- YBe2B4O8(BO3) [Pna21]: DFT-r2SCAN cell volume 738.7 Å³, number of formula units Z 4, volume per atom 9.720 Å³
- PuSBr [Pmmn]: r²SCAN+rVV10 cell volume 180.3 Å³, number of atoms in the cell 6
- Ti5Al2CN2 [R-3m]: DFT-r2SCAN unit-cell volume (hexagonal axes) 379.5 Å³, number of formula units Z 3, volume per atom 12.65 Å³
- B2 LaIn: DFT-PBEsol unit cell volume (Z = 1) 59.08 Å³, volume per atom 29.54 Å³
- Ca2NiPd4Ge3 [P-4m2]: DFT-r2SCAN unit cell volume 180.6 Å³, number of atoms in the cell 10
- CsBiF4 [C2]: PET-MAD-S 1.6 (machine-learned potential) cell volume V (Z = 2) 243.8 Å³
- Mn2InB2 [Cmmm]: DFT-PBEsol cell volume V 101.6 Å³, number of atoms in the cell 10, volume per atom 10.16 Å³
- HfSnS3 [Pnma]: r²SCAN+rVV10 conventional cell volume (Z = 4) 453.2 Å³
- NdCo12B6 [R-3m]: DFT-r2SCAN unit cell volume (hexagonal axes) 563.7 Å³, number of atoms in the cell 57
- Sc2InN3 [P-3m1]: DFT-r2SCAN unit cell volume 71.25 Å³, number of formula units Z 1
- Fe4Pd5 [I4/mmm]: DFT-r2SCAN unit cell volume 250.4 Å³, number of atoms in the cell 18
- CaMg2S3 [P-3m1]: r²SCAN+rVV10 unit cell volume (6 atoms) 115.1 Å³, volume per atom 19.18 Å³